Simulation summary

formula & space group & functional & result \\
\hline
olivine LiInGeO4 & - & r²SCAN & average on-site IFC (Li) 41 N/m; average on-site IFC (In) 272 N/m; average on-site IFC (Ge) 589 N/m; average on-site IFC (O) 241 N/m \\
MgNi2O4 & I41/amd, no. 141 & r2SCAN+U & average on-site IFC (Mg) 196 N/m; average on-site IFC (Ni) 404 N/m; average on-site IFC (O) 224 N/m \\